We ran AM05 on hexagonal ScGa2 in P6/mmm, No. 191 and found that its unit cell volume (3 atoms) is 51.23 Å³.
When trigonal ordered AlSe0.75S0.25 in P3m1, No. 156 is calculated with PBE+D3(BJ), the cell volume is 189.9 Å³ and the number of atoms in the cell is 8.
When ThCr2Si2-type SrCo2Si2 in I4/mmm is calculated with HSE06, the volume of the conventional unit cell (Z = 2) is 162.8 Å³.
When orthorhombic NbRuCo2 in Amm2, No. 38 is calculated with r²SCAN, the unit cell volume (16 atoms) is 204.7 Å³ and the volume per atom is 12.79 Å³.
We ran r²SCAN+U on orthorhombic YCoMnF7 in Pna21, No. 33 and found that its unit cell volume (Z = 4) is 501.2 Å³ and its volume per atom is 12.53 Å³.
When rhombohedral CsBiF6 in R-3, No. 148 is calculated with r²SCAN+rVV10, the conventional cell volume (hexagonal axes, Z = 3) is 425.0 Å³ and the volume per atom is 17.71 Å³.
We ran PBE on tetragonal BaSrTi2O6 in P4/mmm, No. 123 and found that its volume of the unit cell is 126.8 Å³ and its number of atoms in the cell is 10.
When HfZrZnGa in F222 is calculated with r²SCAN+SOC, the cell volume V is 289.9 Å³ and the number of atoms in the cell is 16.
When rhombohedral Mg3B2O2 in R-3m, No. 166 is calculated with rev-vdW-DF2, the cell volume (hexagonal axes) is 201.4 Å³ and the number of formula units Z is 3.
We ran PBEsol on Sr3Sb2O8 in R-3m and found that its unit cell volume (hexagonal axes, Z = 3) is 612.0 Å³.
When tetragonal BaMg2AuZn in I4mm, No. 107 is calculated with r²SCAN+rVV10, the volume of the unit cell (Z = 2) is 250.9 Å³ and the volume per atom is 25.09 Å³.
When tetragonal CdNi2F6 in P42/mnm, No. 136 is calculated with r²SCAN+U, the conventional cell volume is 223.4 Å³, the number of formula units Z is 2 and the volume per atom is 12.41 Å³.
When monoclinic Cs6Cu4O9 in Cm, No. 8 is calculated with r²SCAN, the conventional cell volume is 937.1 Å³ and the number of atoms in the cell is 38.
We ran PBEsol on rhombohedral Mg2GdNi9 in R-3m, No. 166 and found that its unit cell volume (hexagonal axes) is 463.7 Å³ and its number of atoms in the cell is 36.
When trigonal InSnSb in P3m1, No. 156 is calculated with HSE06, the conventional cell volume is 87.92 Å³ and the number of formula units Z is 1.
We ran PBE+U on orthorhombic EuCoTl in Pnma, No. 62 and found that its unit-cell volume is 283.2 Å³ and its number of formula units Z is 4.
When CoCuAl2 in Cmme is calculated with r²SCAN+rVV10, the unit cell volume (Z = 4) is 193.0 Å³.
When trigonal NiPtBi2 in P-3m1, No. 164 is calculated with SevenNet-0 (machine-learned potential), the unit cell volume is 86.72 Å³, the number of atoms in the cell is 4 and the volume per atom is 21.68 Å³.
We ran rev-vdW-DF2 on monoclinic PdSBr in C2/m, No. 12 and found that its unit cell volume (12 atoms) is 275.0 Å³.
We ran MACE-MPA-0 (machine-learned potential) on tetragonal NiCuAl2 in P4/mmm, No. 123 and found that its unit cell volume (4 atoms) is 49.95 Å³.
We ran rVV10 on trigonal SeAs2O6F2 in P-3, No. 147 and found that its cell volume V (11 atoms) is 159.4 Å³.
When tetragonal Ga3AlP4 in I-42m, No. 121 is calculated with r²SCAN+rVV10, the cell volume V is 322.7 Å³ and the number of formula units Z is 2.
We ran PBEsol on rhombohedral ordered Cd0.5Zn0.5Se in R3m, No. 160 and found that its unit-cell volume (hexagonal axes) is 302.8 Å³ and its number of atoms in the cell is 12.
We ran r²SCAN+rVV10 on triclinic C14H12CoN8 in P-1, No. 2 and found that its unit cell volume is 671.3 Å³ and its number of atoms in the cell is 70.
When hexagonal MgScAu2 in P63/mmc, No. 194 is calculated with r²SCAN, the volume of the unit cell (Z = 2) is 153.8 Å³.
We ran LDA on Sc2Rh4CuPtB2 in I4/mmm and found that its unit cell volume (20 atoms) is 265.1 Å³.
When tetragonal Mg2SnSiN4 in I-4, No. 82 is calculated with LDA, the cell volume is 191.0 Å³ and the number of formula units Z is 2.
When monoclinic GaAlS2Se in Cm, No. 8 is calculated with HISS, the cell volume is 229.2 Å³, the number of formula units Z is 2 and the volume per atom is 22.92 Å³.
We ran r²SCAN+rVV10 on BeIn2GeN4 in Pmn21 and found that its volume of the unit cell (16 atoms) is 192.8 Å³ and its volume per atom is 12.05 Å³.
We ran r²SCAN on monoclinic La3Au2Si4 in C2/m, No. 12 and found that its unit cell volume is 410.8 Å³ and its number of atoms in the cell is 18.
When tetragonal Ni2BiCuIn8 in P422, No. 89 is calculated with vdW-DF2, the cell volume (Z = 1) is 321.4 Å³.
We ran r²SCAN on TaRu3 in P63/mmc and found that its cell volume V (Z = 2) is 116.2 Å³.